First-principles data

non-crystalline 63.8HfO2-29.8ZrO2-6.4Al2O3 (mol%) was studied in r2SCAN+rVV10 (remark: a learned potential made the glass), where its harmonic heat capacity at 500 K equals 0.390 J g⁻¹ K⁻¹ and its harmonic heat capacity at 600 K equals 0.404 J g⁻¹ K⁻¹.

Within DFT-r2SCAN, Pd6Ag3Ge (space group P21/m) is found to have a width of the hyperbolic energy window of 0.00 eV, a chroma C* of 5.1, a CIE 1976 lightness (L*) of 82, a colour coordinate a* of 0.00, a color coordinate b* of 5 and a plasma energy (minimum over polarisation directions) of 4.03 eV.

Within DFT-r2SCAN, the intermetallic Pt3Sn(0001) surface (space group P63/mmc, No. 194) (slab thickness = 9.2 Å) is found to have a workfunction of 5.2 eV.

P-type conduction in silver palladium oxide (AgPdO2) (space group P2/m, No. 10) was studied in HSE06 + SOC, where its thermopower at 300 K for a doping level of 1e+18 cm⁻³ equals 614 μV K⁻¹, its thermopower at 300 K for a doping level of 1e+19 cm⁻³ equals 417 μV K⁻¹, its thermopower at 300 K for a doping level of 1e+20 cm⁻³ equals 229 μV K⁻¹ and its thermopower at 300 K for a doping level of 1e+21 cm⁻³ equals 77 μV K⁻¹.

Ti2Pd9Cu (space group P4/mmm) was studied in DFT-r2SCAN, where its mean Bader basin volume V_Bader of Ti equals 9.4 Å³, its mean Bader basin volume V_Bader of Pd equals 16.1 Å³ and its mean Bader basin volume V_Bader of Cu equals 11.8 Å³.

Within PBEsol+U, pyrochlore F6Hg2Mn2S (remark: has imaginary modes) is found to have an electronic part of the relative permittivity (εel) of 3.92, an ionic permittivity of 20.0, a refractive index n of 1.98, an optical birefringence of 0.000, a below-gap reflectance of 0.108 and an electronic polarizability of 19.5 Å³ per formula unit.

Sc2ZrCu9 (space group R-3m) was studied in DFT-r2SCAN, where its modulus of elasticity in shear equals 46.2 GPa, its Young's modulus (Y) equals 124 GPa, its Poisson ratio equals 0.35, its density equals 7.38 g/cc, its bulk modulus equals 134 GPa and its universal anisotropy factor AU equals 0.12.

Within DFT-r2SCAN, CaRu2GeAs (space group I4mm) is found to have an intensity reflection coefficient at 450 nm of 38 %, an intensity reflection coefficient at 550 nm of 44 %, an intensity reflection coefficient at 633 nm of 47 % and an intensity reflection coefficient at 650 nm of 46 %.

Within DFT (LDA), indium boride (InB2) (space group P6/mmm, No. 191) is found to have a formation energy per atom of 0.5 eV per atom.

YbSnI4 (space group P2/m) was studied in r2SCAN+rVV10, where its volume per atom equals 40 Å3/atom.

CrO24Sb3V6 (space group R3, No. 146) was studied in r2SCAN+U, where its distance to the convex hull equals 0.0 meV per atom, its density equals 3.47 g/cc and its spin-orbit-corrected formation energy per atom equals -2.104 eV per atom.

intermetallic MgY2Au (space group P4/mmm, No. 123) was studied in DFT-r2SCAN, where its near-Fermi-level density of states (DOS, window half-width ≈ 0.2 eV) equals 0.748 states/eV per atom and its Fermi-surface average of vF equals 3.861 10⁵ m/s.